* Ti8CN4 (space group P-4m2), dilute Ta solute: r2SCAN Ta solution energy E_sol 0.36 eV, enthalpy of solution of Ta at saturation 0.47 eV, misfit volume of Ta 1.1 Å³